At the r2SCAN meta-GGA level, Mg2In8Ga (P4/mmm) shows a NN In–Ga separation of 2.95 Å, a NN Mg–In separation of 3.21 Å and a distance between nearest indium atoms of 3.23 Å. At the HSE06 hybrid DFT level, RbCaBrCl2 (P4/mmm) shows a calculated VBM–CBM gap of 5.94 eV.